crystal	symmetry	method	L* value	a*	CIELAB b*	chroma (C*_ab)
Y6SnAs2Te3	C2/m	r²SCAN+rVV10	62	2	0.00	2
tetragonal GaRh₂BaGe	I4mm	r²SCAN	73	2	-2	3
tetragonal TiTbGe	P4/nmm	r²SCAN	74	2	-3	4
rhombohedral Hf₆NS	R-3	r²SCAN	76	0.00	1	1
ZrPdCuIn	F-43m	r²SCAN	70	6	2	6
tetragonal Pd₅YP	P4/mmm	r²SCAN	81	-4	7	7
rhombohedral AuNi₂Si₄	R-3m	r²SCAN	75	0.00	-1	1
orthorhombic Ti₂S	Pnma	r²SCAN	80	1	2	2
orthorhombic Au₂La₄N	Cmce	r²SCAN	76	-2	11	11
Cu2AgZn2Al2	C2/m	r²SCAN	89	-1	4	4
Ba3Au2Zn2Sb4	P-3m1	r²SCAN+rVV10	73	4	5	6
hexagonal Rh₆LaSiSb₃	P-6m2	r²SCAN	78	-3	1	4
tetragonal MoNb₄Si₃	I4/mcm	r²SCAN	80	1	3	3
orthorhombic GaAuMg	Pnma	r²SCAN	80	2	-4	5
YMg9Au3	C2/m	r²SCAN	86	0.00	0.00	0.00
tetragonal PtFe₂Mo	I-4m2	r²SCAN	81	1	-2	3
orthorhombic AlAu₃Sr₂	Fmmm	r²SCAN	81	-2	0.00	2
orthorhombic Al₈Rh₂Mo	Immm	r²SCAN	72	0.00	-1	1
tetragonal Pd₉Nb₂Te	P4/mmm	r²SCAN	82	0.00	3	3
Ba3Ga2Al3	Cmcm	r²SCAN	75	-1	-2	2
AgCu2TeS	P21/m	r²SCAN	54	-9	-7	12
tetragonal RhNi₂Fe	I4/mmm	r²SCAN	85	1	-1	1
tetragonal Ni₂CrMo	I4/mmm	r²SCAN	84	0.00	3	3
tetragonal CuCoY₂C	P4/mmm	r²SCAN	73	-1	-3	3